DFT results

Formula & Space group & Case & Functional & Result \\
\hline
NbW$_{3}$ & Fm-3m & - & mBEEF & density of states within about 0.2 eV of the Fermi energy 0.403 states/eV per atom; mean magnitude of the group velocity on the Fermi surface 8.401 10⁵ m/s \\
TaRu$_{3}$Al$_{2}$ & P4/mmm & with the lattice vectors of TaRu$_{3}$In$_{2}$ & r²SCAN & density of states within about 0.2 eV of the Fermi energy 0.402 states/eV per atom \\